{"formula": "AlBaGeH", "sg": "P3m1, no. 156", "xc": "DFT-r2SCAN", "magnetic moment per formula unit [μB]": 0.00}
{"formula": "Ag2GeS3", "sg": "Cmc21", "xc": "DFT-r2SCAN", "total magnetic moment per formula unit [μB]": 0.00}
{"formula": "SnFeMn6N2", "sg": "P4/mmm, no. 123", "xc": "DFT-r2SCAN", "total spin moment per formula unit [μB]": 17.3}
{"formula": "ScNaSe2", "sg": "R-3m, no. 166", "xc": "DFT-r2SCAN", "net magnetisation [μB per formula unit]": 0.00}
{"formula": "AcMnTeO6", "sg": "P-31m", "xc": "DFT-HSE06", "remark": "not the ground state", "magnetic moment [μB per formula unit]": 3.00}
{"formula": "Cd3MnO4", "sg": "Pm-3m", "xc": "DFT (LDA)", "net moment per formula unit [μB]": 0.00}
{"formula": "Ir3ZrB4", "sg": "P6_3/m, no. 176", "xc": "r²SCAN+rVV10", "magnetic moment per formula unit [μB]": 0.00}
{"formula": "SnNi4Y", "sg": "F-43m, no. 216", "xc": "DFT-r2SCAN", "net magnetic moment [μB per formula unit]": 0.00}
{"formula": "BeCaSiO4", "sg": "I-4, no. 82", "xc": "DFT-r2SCAN", "net magnetisation [μB per formula unit]": 0.00}
{"formula": "VFeAs2", "sg": "Pmn2_1, no. 31", "xc": "LDA (VWN)", "net moment [μB/formula unit]": 2.00}
{"formula": "Sn2Zn2As3P", "sg": "Fmm2, no. 42", "xc": "r²SCAN+rVV10", "total magnetic moment [μB/formula unit]": 0.00}
{"formula": "Zr2AlSi", "sg": "Amm2", "xc": "DFT-r2SCAN", "net magnetisation [μB per formula unit]": 0.00}
{"formula": "zinc-blende manganese(II) selenide", "xc": "r²SCAN+rVV10", "magnetic moment per formula unit [μB]": 0.00}
{"formula": "SrAg2GeS4", "sg": "I222", "xc": "r²SCAN+rVV10", "total spin moment [μB per formula unit]": 0.00}
{"formula": "ReVFeSr3O9", "sg": "P3m1, no. 156", "xc": "DFT-r2SCAN", "remark": "the magnetic order is undecided", "magnetic moment [μB per formula unit]": 0.00}
{"formula": "LiAgFeNbO5", "sg": "C2", "xc": "DFT-r2SCAN", "total magnetic moment [μB/formula unit]": 0.00}
{"formula": "Rh2CoSn", "sg": "I4/mmm", "xc": "DFT-PBE", "magnetic moment per formula unit [μB]": 2.29}
{"formula": "Heusler Co2FeIn", "sg": "Fm-3m", "xc": "DFT-r2SCAN", "total magnetic moment per formula unit [μB]": 5.54}
{"formula": "Pu2H2TeSe", "sg": "P-3m1, no. 164", "xc": "DFT-r2SCAN", "magnetic moment [μB per formula unit]": 10.00}
{"formula": "scheelite thulium vanadate", "xc": "DFT-HSE06", "remark": "other calculations of this phase find no net moment", "magnetic moment [μB per formula unit]": 2.00}
{"formula": "IrCu16Y7O32", "sg": "C2, no. 5", "xc": "r²SCAN+U", "net moment [μB/formula unit]": 6.00}
{"formula": "BiFeO3", "sg": "C2/c", "xc": "DFT-r2SCAN", "net magnetisation [μB per formula unit]": 0.00}
{"formula": "Li5TlS4", "sg": "P-3m1", "xc": "DFT-r2SCAN", "net magnetic moment [μB per formula unit]": 0.00}
{"formula": "GaBa2Se3", "sg": "P-1, no. 2", "xc": "DFT-r2SCAN", "net magnetisation [μB per formula unit]": 0.00}